First-principles data

1. PdBiSb (Pmn21): r2SCAN+rVV10 width of hyperbolic range 0.00 eV, mean interband ε2 from 800 to 2500 nm 37
2. MnPd7 (Fm-3m, no. 225): DFT (r2SCAN) colour CIELAB (L*) 84, colour CIELAB (a*) 2, colour CIELAB (b*) 5, colour CIELAB (C*) 5
3. ZnIn2Se2S2 (P1, no. 1), Se_{S} center, 1a site at x = 0.35, y = 0.37, z = 0.25, growth conditions giving the lowest defect formation energy: r2SCAN+rVV10 with HSE06 band edges formation energy with Fermi level in mid gap -0.05 eV
4. NiPt2Cu (P4/mmm, no. 123): DFT (r2SCAN) elastic constant (C11) 308 GPa, elastic constant (C12) 184 GPa, elastic constant (C13) 192 GPa, elastic constant (C33) 261 GPa, elastic constant (C44) 114 GPa, elastic constant (C66) 102 GPa
5. PdAgZn4 (F-43m, no. 216): DFT (r2SCAN) states at the Fermi level per eV per atom of its element (Pd 4d) 0.19, states at the Fermi level per eV per atom of its element (Ag 4d) 0.049, states at the Fermi level per eV per atom of its element (Zn 3d) 0.007
6. TiFeRuSi (F-43m, no. 216), B_{Si} center, growth conditions most conducive to defect formation: r2SCAN with HSE06 band edges formation energy with Fermi level in mid gap 2.26 eV
7. zincblende magnesium selenide: PBEsol, with the gap widened to HSE06's electronic permittivity with the gap widened to HSE06's 4.2, static permittivity with the gap widened to HSE06's 6.5
8. Sc12RuIn3 (P4/mmm, no. 123): DFT (r2SCAN) magnetic moment 0.3 μB per atom
9. BiOCl/ZrNBr vdW heterojunction: r2SCAN+rVV10 with HSE06 band edges electron barrier from the lower sheet into the upper -0.277 eV
10. BaSi6ON8 (Imm2), C on N's site, site 4d at 0 0.31 0.81: r2SCAN with HSE06 band edges (remark: further charges may be stable) zero phonon line (electron capture at charge 0) 3.81 eV, relaxation energy (electron capture at charge 0) 0.92 eV, mean phonon energy (electron capture at charge 0) 86 meV, lower bound on the Huang Rhys factor (electron capture at charge 0) 10.7, classical barrier to nonradiative capture (electron capture at charge 0) 2.26 eV, emission peak if radiative (electron capture at charge 0) 2.89 eV
11. ordered LuZnAl2Si0.5Ge0.5 (Amm2, no. 38): optB86b-vdW density of states within about 0.2 eV of the Fermi level 0.476 states/eV per atom
12. CaCoP4O12 (C2/c): r2SCAN+U shifted to the HSE06 gap refractive index at long wavelengths 1.59, electronic permittivity 2.54, refractive index at 589 nm 1.61, birefringence at long wavelengths 0.021, birefringence at 589 nm 0.022, Abbe number 75